First-principles data

[DFT (r2SCAN)] Y2Au on H-terminated diamond(001): γ_int = 1.22 J/m²
[DFT (r2SCAN)] K on CdZnTe2(110): γ_int = -1.73 J/m²
[DFT (r2SCAN)] Bi on CdS(10-10): γ_int = 0.49 J/m²
[DFT (r2SCAN)] PtZn on 3C-SiC(001): γ_int = 1.19 J/m²
[DFT (r2SCAN)] Cr on InAlP2(001): γ_int = 1.04 J/m²
[DFT (r2SCAN)] ErGa3/6H-SiC(000-1): γ_int = 1.35 J/m²
[DFT (r2SCAN)] Mo/O-terminated diamond(001): γ_int = -1.77 J/m²
[DFT (r2SCAN)] YPd3/β-Ga2O3(100): γ_int = -0.65 J/m²
[DFT (r2SCAN)] HfGe/c-BN(001): γ_int = 2.01 J/m²
[DFT (r2SCAN)] PtSi/Si(001), with Sn segregated at the interface: γ_int = 0.80 J/m²
[DFT (r2SCAN)] IrSn2/GaN(000-1): γ_int = 1.75 J/m²
[DFT (r2SCAN)] Rh2Ge/GaN(000-1): γ_int = 1.79 J/m²
[DFT (r2SCAN)] ZrAl3/Ga2AsP(001): γ_int = 0.88 J/m²
[DFT (r2SCAN)] C49-TiSi2/Si(001), with S segregated at the interface: γ_int = 1.05 J/m²
[DFT (r2SCAN)] Ni5Ga3 on diamond(001): γ_int = 3.56 J/m²
[DFT (r2SCAN)] Mo3Si/ZnSe(110): γ_int = 1.88 J/m²
[DFT (r2SCAN)] Cu2Sb/diamond(110): γ_int = 4.28 J/m²
[DFT (r2SCAN)] Mg/SiGe(001): γ_int = 0.414 J/m²
[DFT (r2SCAN)] Y5Si3 on In2AsP(001): γ_int = -1.38 J/m²
[DFT (r2SCAN)] RuO2/3C-SiC(110): γ_int = -4.93 J/m²
[DFT (r2SCAN)] CaSi/GaN(000-1): γ_int = 0.88 J/m²
[DFT (r2SCAN)] MgEr/AlN(10-10): γ_int = 0.96 J/m²
[DFT (r2SCAN)] Zr3In on InGaP2(001): γ_int = -0.81 J/m²
[DFT (r2SCAN)] Ni2Si/GaP(001): γ_int = 1.39 J/m²
[DFT (r2SCAN)] CaAu5/Si(111): γ_int = 0.16 J/m²
[DFT (r2SCAN)] Cu2As/diamond(111): γ_int = 3.21 J/m²
[DFT (r2SCAN)] Pb/BeTe(001): γ_int = 0.40 J/m²
[DFT (r2SCAN)] Rh/CdTe(110): γ_int = 0.919 J/m²
[DFT (r2SCAN)] Er3Si5 on Si(001), with segregated Sb: γ_int = 0.91 J/m²
[DFT (r2SCAN)] TiAl2 on AlN(000-1): γ_int = 1.76 J/m²
[DFT (r2SCAN)] Hf5Si3 on Si(001), with segregated H: γ_int = 0.91 J/m²
[DFT (r2SCAN)] TaSi2/c-BN(110): γ_int = 3.94 J/m²